1. Ge5 La8 Te1 (I-4, No. 82): DFT (r2SCAN) work of adhesion to Mg(0001) by r2SCAN 1.08 J/m², wetting ratio with Mg(0001) by r2SCAN 0.885
2. C12H13CuNO3 (P-1): hybrid DFT (HSE06) sizes of the largest moments within atomic spheres (Cu) 0.74 μB
3. CaHf2Rh3 (P4/mmm), (001) surface, ending in half a plane of Ca over Rh: DFT (r2SCAN) work function 2.03 eV
4. Ca2 Ir2 Sn3 Zn1 (Cm, No. 8): DFT (r2SCAN) bulk modulus 76 GPa
5. In4 Se7 Sr1 (Pmn21, No. 31): hybrid DFT (HSE06) theoretical band gap 2.11 eV
6. In2 Ir1 (Fm-3m, No. 225): DFT (r2SCAN) density 10.93 g/cm³, energy above competing phases -18 meV/atom, states at Fermi level 0.49 per eV per atom
7. melilite-type Y2Be2GeO7, (100) surface plane, terminated by O over Y, from the bulk band edges: DFT (r2SCAN) surface ionization energy 6.49 eV
8. CsGa(SeO3)2 (C2/m): DFT (r2SCAN) theoretical least direct gap slope with log volume -4.50 eV, hydrostatic bulk modulus 37.3 GPa
9. As4 Cd2 Sn1 (Pnma, No. 62): r2SCAN+rVV10 mean phonon frequency (Cd) 92 cm-1, mean phonon frequency (Sn) 134 cm-1, mean phonon frequency (As) 164 cm-1
10. ordered Ba0.5Sr0.5Al2O4 (P-31m, No. 162): DFT (r2SCAN) distance to the next valence band 0.00 eV
11. F8 Na2 U1 (I4/mmm, No. 139), vacant F site (Va_F): r2SCAN with HSE06 band edges unpaired electrons (charge +1) 0.00, unpaired electrons (charge 0) 1
12. Ir1 La1 O1 Sb1 (P4/nmm, No. 129), (100) surface plane, slab thickness = 8.4 Å: DFT-LDA (remark: doubtful: it includes the strain energy of another functional's geometry) surface energy 1.20 J/m²
13. Bi1 Nb1 Ru1 (F-43m, No. 216): DFT (PBEsol) lowest optical phonon at the zone centre (negative if imaginary) 163.2 cm⁻¹, mean electronic relative permittivity 24.98, long-wavelength refractive index (mean over directions) 4.998, birefringence (extraordinary less ordinary index) 0.000
14. C10H14O4Pt (P-1, No. 2), (001) biaxial strain, ε = -1.6%: HSE06+D3 longest distance from Pt to its first shell of neighbours 1.983 Å, strain normal to the (001) plane 1.119 %
15. Bi2 Cr1 S6 Sb1 (P21/c, No. 14): r2SCAN+rVV10 formation energy -0.53 eV per atom
16. Y2W2C3 (C2/m): DFT (r2SCAN) elastic constant (C11) 312 GPa, elastic constant (C12) 113 GPa, elastic constant (C13) 134 GPa, elastic constant (C22) 299 GPa, elastic constant (C23) 67.5 GPa, elastic constant (C33) 411 GPa
17. rock-salt yttrium monotelluride (Fm-3m, No. 225): G₀W₀@r2SCAN lifetime of electrons at 2 eV by G0W0 2.9 fs, inelastic mean free path of electrons at 2 eV by G0W0 1.4 nm, inelastic mean free path of electrons at 5 eV by G0W0 0.7 nm
18. Au1 C1 Hf1 Zr1 (R3m, No. 160): DFT (r2SCAN) colour CIELAB (L*) 72, colour CIELAB (a*) 4, colour CIELAB (b*) 2, colour CIELAB (C*) 5
19. Ba2 Ge4 In1 Zn3 (P-4m2, No. 115): DFT (r2SCAN) colour CIELAB (L*) 78, colour CIELAB (a*) 1, colour CIELAB (b*) -4, colour CIELAB (C*) 4
20. C2H13B11KNO (C2/m): r2SCAN+rVV10 distance to the next valence band 0.04 eV
21. Fe3Pt2 (P4/mmm): DFT (r2SCAN) (remark: has imaginary modes) most imaginary phonon frequency -64 cm-1, highest phonon frequency 314 cm-1
22. Ge1 O8 Sr1 V2 (C2/m, No. 12), (110) surface plane, slab thickness = 9.2 Å: hybrid DFT (HSE06) theoretical band gap 4.32 eV
23. Zr8O3N (P2/m): DFT (r2SCAN) net magnetic moment 0.00 μB per atom
24. Al9 Co3 La2 (C2/c, No. 15): DFT (r2SCAN) plasma frequency 2.51 eV, rms Fermi velocity 2.85 ×10⁵ m/s, resistivity times mean free path 24.3 ×10⁻¹⁶ Ω m², lowest plasma frequency 1.69 eV, highest plasma frequency 2.99 eV, resistivity times mean free path along best axis 18.0 ×10⁻¹⁶ Ω m²